Simulation summary

Mn<sub>2</sub>Ni<sub>4</sub>GaGe (manganese nickel gallium germanide) [P4/mmm, #123] was studied in r²SCAN, where its ρ<sub>calc</sub> equals 8.42 g/cm³, its energy above the convex hull of competing phases equals 11 meV per atom, its E<sub>coh</sub> equals 4.31 eV/atom and its DOS at the Fermi level equals 0.50 per eV per atom. In the lab, MnTe2 (Pa-3) shows a density of 6.15 g/cm³ (from lattice constant). Within r²SCAN+rVV10, manganese ditelluride [Pnnm, #58] is found to have a ρ<sub>calc</sub> of 6.20 g/cm³, an energy above the convex hull of competing phases of 35 meV per atom, an E<sub>coh</sub> of 3.20 eV/atom and a DOS at the Fermi level of 0.22 per eV per atom. AuGeAs [C2, #5] was studied in r²SCAN, where its ρ<sub>calc</sub> equals 8.76 g/cm³ and its E<sub>coh</sub> equals 3.49 eV/atom. Within r²SCAN, Sr<sub>2</sub>Ca<sub>3</sub>Pd<sub>2</sub>Pb intermetallic [I-42m, #121] is found to have a ρ<sub>calc</sub> of 4.85 g/cm³, an energy above the convex hull of competing phases of 36 meV per atom, an E<sub>coh</sub> of 3.23 eV/atom and a DOS at the Fermi level of 0.55 per eV per atom. Within PBE, GdMg<sub>3</sub> intermetallic [Fm-3m, #225] is found to have a ρ<sub>calc</sub> of 3.84 g/cm³, an energy above the convex hull of competing phases of -20 meV per atom, an E<sub>coh</sub> of 2.14 eV/atom and a DOS at the Fermi level of 0.58 per eV per atom. Within r²SCAN, CaBeCO<sub>3</sub>F<sub>2</sub> [Pm, #6] (non-spin-polarized) is found to have a ρ<sub>calc</sub> of 2.68 g/cm³ and an E<sub>coh</sub> of 5.83 eV/atom. In the lab, MgSb2O6 (P42/mnm) shows a density of 5.7 g/cm³ (bystromite). Within r²SCAN+rVV10, trirutile magnesium antimonate is found to have a ρ<sub>calc</sub> of 6.03 g/cm³, an energy above the convex hull of competing phases of -138 meV per atom and an E<sub>coh</sub> of 4.75 eV/atom. Within PBE, silicon dicarbodiimide [Pn-3m, #224] is found to have a ρ<sub>calc</sub> of 1.20 g/cm³, an energy above the convex hull of competing phases of 191 meV per atom and an E<sub>coh</sub> of 6.08 eV/atom. Pa<sub>3</sub>Sn<sub>4</sub> intermetallic [I-43d, #220] was studied in PBEsol, where its ρ<sub>calc</sub> equals 10.47 g/cm³ and its DOS at the Fermi level equals 1.56 per eV per atom. Within r²SCAN+U, Li<sub>4</sub>Ni<sub>3</sub>Fe<sub>4</sub>O<sub>11</sub> (lithium nickel iron oxide) [P1, #1] is found to have a ρ<sub>calc</sub> of 5.07 g/cm³ and an energy above the convex hull of competing phases of 10 meV per atom. Within r²SCAN, ZnAg<sub>2</sub>SiO<sub>4</sub> [P2/c, #13] is found to have a ρ<sub>calc</sub> of 5.78 g/cm³ and an E<sub>coh</sub> of 4.49 eV/atom. SrFe<sub>2</sub>Se<sub>4</sub> (strontium iron selenide) [I422, #97] was studied in r²SCAN, where its ρ<sub>calc</sub> equals 4.68 g/cm³ and its E<sub>coh</sub> equals 4.00 eV/atom.